crystal  symmetry  theory  plasma energy ħω_p [eV]  rms Fermi velocity ⟨v_F²⟩^(1/2) [×10⁵ m/s]  ρ·λ [×10⁻¹⁶ Ω m²]  lowest free-carrier plasma energy [eV]  max. plasma freq. [eV]  ρλ product along the best axis [×10⁻¹⁶ Ω m²]
YMn6Co6  #71  r2SCAN  3.23  2.83  15.6  2.81  3.69  12.1